monoclinic Zr5Os (space group C2/m); a learned potential, harmonic, at constant volume, on a structure that the potential relaxed and DFT didn't; harmonic heat capacity at 298 K by a learned potential: 144.0 J/(mol K)
monoclinic Nd(OH)3·H2O (space group P21/m); a learned potential, harmonic, at constant volume, on a structure that the potential relaxed and DFT didn't; harmonic heat capacity at 298 K by a learned potential: 133 J/(mol K)
triclinic MoO3 (space group P-1); PET-MAD, harmonic, at constant volume, on a structure that the potential relaxed and DFT didn't; harmonic heat capacity at 298 K by a learned potential: 73.2 J/(mol K) [experiment: MoO3 (orthorhombic, Pnma): heat capacity = 75 J/(mol K) (298 K)]
tetragonal SrMg4Sn3 (space group P4/mmm), element: Sr; a learned potential, harmonic, at constant volume, on a structure that the potential relaxed and DFT didn't; harmonic heat capacity at 298 K by a learned potential: 189.6 J/(mol K)
NaTlO (space group R3m); a learned potential, harmonic, at constant volume, on a structure that the potential relaxed and DFT didn't; harmonic heat capacity at 298 K by a learned potential: 68.4 J/(mol K)
tetragonal Ta2NiH2 (space group I-4), element: H; a learned potential, harmonic, at constant volume, on a structure that the potential relaxed and DFT didn't; harmonic heat capacity at 298 K by a learned potential: 76.5 J/(mol K)
hexagonal NaCu3In5 (space group P6/mmm), element: Na; a learned potential, harmonic, at constant volume, on a structure that the potential relaxed and DFT didn't; harmonic heat capacity at 298 K by a learned potential: 217.8 J/(mol K)
orthorhombic KGe5P7 (space group Pmc21); a learned potential, harmonic, at constant volume, on a structure that the potential relaxed and DFT didn't; harmonic heat capacity at 298 K by a learned potential: 285 J/(mol K)
hexagonal YCu2Zn3 (space group P6/mmm), element: Y; a learned potential, harmonic, at constant volume, on a structure that the potential relaxed and DFT didn't; harmonic heat capacity at 298 K by a learned potential: 143.4 J/(mol K)
NaMg2In (space group Fm-3m); a learned potential, harmonic, at constant volume, on a structure that the potential relaxed and DFT didn't; harmonic heat capacity at 298 K by a learned potential: 95.2 J/(mol K)
LaHg3 (space group P63/mmc); PET-OMat, harmonic, at constant volume, on a structure that the potential relaxed and DFT didn't; harmonic heat capacity at 298 K by a learned potential: 98.8 J/(mol K)
orthorhombic CaRhSi2 (space group Cmcm), element: Rh; a learned potential, harmonic, at constant volume, on a structure that the potential relaxed and DFT didn't; harmonic heat capacity at 298 K by a learned potential: 89.6 J/(mol K)
tetragonal HfTa2Ge2 (space group P4/mbm), element: Ge; a learned potential, harmonic, at constant volume, on a structure that the potential relaxed and DFT didn't; harmonic heat capacity at 298 K by a learned potential: 117.5 J/(mol K)
hexagonal Pt2BiSb (space group P-6m2); a learned potential, harmonic, at constant volume, on a structure that the potential relaxed and DFT didn't; harmonic heat capacity at 298 K by a learned potential: 97.6 J/(mol K)
CsCaInTe3 (space group Cmcm), element: Cs; a learned potential, harmonic, at constant volume, on a structure that the potential relaxed and DFT didn't; harmonic heat capacity at 298 K by a learned potential: 145.8 J/(mol K)
CaFe2O4 (space group Fd-3m); a learned potential, harmonic, at constant volume, on a structure that the potential relaxed and DFT didn't; harmonic heat capacity at 298 K by a learned potential: 137.2 J/(mol K) [experiment: CaFe2O4 (Pnma): heat capacity = 153.6 J/(mol K) (298 K)]
monoclinic BiB3S6 (space group P21/c); a learned potential, harmonic, at constant volume, on a structure that the potential relaxed and DFT didn't; harmonic heat capacity at 298 K by a learned potential: 187 J/(mol K)
trigonal Ce4U3O12 (space group P-3m1); PET-OMat, harmonic, at constant volume, on a structure that the potential relaxed and DFT didn't; harmonic heat capacity at 298 K by a learned potential: 412 J/(mol K)
ZnMn4Fe2O7 (space group C2/m), element: Fe; PET-OMat, harmonic, at constant volume, on a structure that the potential relaxed and DFT didn't; harmonic heat capacity at 298 K by a learned potential: 302 J/(mol K)
tetragonal Zr5TiTc4 (space group P4/mmm); a learned potential, harmonic, at constant volume, on a structure that the potential relaxed and DFT didn't; harmonic heat capacity at 298 K by a learned potential: 237 J/(mol K)
rhombohedral LiCa3SbO6 (space group R-3c), element: Sb; a learned potential, harmonic, at constant volume, on a structure that the potential relaxed and DFT didn't; harmonic heat capacity at 298 K by a learned potential: 217 J/(mol K)
monoclinic Sr4Sn3VO12 (space group P21); a learned potential, harmonic, at constant volume, on a structure that the potential relaxed and DFT didn't; harmonic heat capacity at 298 K by a learned potential: 396 J/(mol K)
CsPH2 (space group P21/m); a learned potential, harmonic, at constant volume, on a structure that the potential relaxed and DFT didn't; harmonic heat capacity at 298 K by a learned potential: 72.0 J/(mol K)